According to DFT-r2SCAN, GaAuMn (Immm, orthorhombic) has a states at Fermi level with spin-orbit coupling of 0.25 per eV per atom. At the DFT-r2SCAN level, LaAuGe (P-6m2) shows a formation energy of -0.95 eV/atom. According to r2SCAN+rVV10, TaEuK5P4 (Cc, monoclinic) has a distance to the next valence band of its spin of 0.00 eV and a distance to the valence top of the other spin of 1.18 eV. According to DFT-r2SCAN, Y4Mg5Ag (C2/m) has a permittivity at 633 nm (ε1) of -4.5 and a permittivity at 633 nm (ε2) of 15. At the r2SCAN+rVV10 with HSE06 band edges level, a copper-on-lanthanum antisite in CuLa3SiSe7 (P63, hexagonal) shows a transition level above valence band (-1/-2) of 0.81 eV and a transition level below conduction band (-1/-2) of 1.47 eV. At the DFT-r2SCAN level, InZr3 (Pm-3m, cubic) (remark: metallic, and in good metals electrons carry most of the heat) shows an electronic thermal conductivity by Wiedemann Franz at 300 K of 21 W/(m K), a bulk over shear modulus of 1.81, a longitudinal sound speed of 4.90 km/s, a transverse sound speed of 2.76 km/s, a mean sound speed of 3.07 km/s, a Debye temperature of 325 K and a minimum lattice thermal conductivity of 0.73 W/(m K). At the r2SCAN with HSE06 band edges level, Ca vacancy in CaZn3O4 (Cm) (in the growth that favours it most) shows a formation energy with Fermi level at valence band top (charge +4) of 1.23 eV, a formation energy with Fermi level at valence band top (charge +2) of 1.13 eV, a formation energy with Fermi level at valence band top (charge 0) of 3.01 eV and a formation energy with Fermi level at valence band top (charge -1) of 4.51 eV. According to r2SCAN+U, FeCo7Ca12O24 (P2, monoclinic) has a site moments (Fe) of 3.93 μB.